Simulation summary

KNbSe2 in P63/mmc / r²SCAN / magnetic moment per formula unit 0.00 μB